Simulation summary

Crystal  Symmetry  System  Functional  Remark  Result
AgGeF5  C2/c  free carriers (electrons)  r²SCAN+SOC  -  (PF/τ)_max (300 K) 3.1 ×10¹⁰ W/(m K² s); (PF/τ)_max (600 K) 8.7 ×10¹⁰ W/(m K² s); (PF/τ)_max (900 K) 16 ×10¹⁰ W/(m K² s)
InAlSe2  I4/mcm  free carriers (electrons)  r²SCAN+SOC  The undoped crystal's own electrons and holes change the coefficient by 10 μV/K or more up to 10²⁰ per cm³ at 300 K, up to 10²⁰ at 600 K and up to 10²⁰ at 900 K, and the second set's often at heavier doping and lower temperature too. Those values, of which some even have their sign reversed, hang on the overlap, and on giving electrons and holes the same relaxation time. r2SCAN can close a real gap. HSE06 gives these bands no gap  (PF/τ)_max (300 K) 1.5 ×10¹⁰ W/(m K² s); (PF/τ)_max (600 K) 5.0 ×10¹⁰ W/(m K² s); (PF/τ)_max (900 K) 8.9 ×10¹⁰ W/(m K² s)
Ba3Nb2O2(PO4)4  P-1  p-type carriers  HSE06+SOC  -  (PF/τ)_max (300 K) 5.1 ×10¹⁰ W/(m K² s); (PF/τ)_max (600 K) 6.4 ×10¹⁰ W/(m K² s)
diindium trisulfide  I41/amd  free carriers (electrons)  r²SCAN+SOC  -  peak relaxation-time-normalized power factor at 900 K with S at least 100 μV K⁻¹ in absolute value 8.1 ×10¹⁰ W/(m K² s)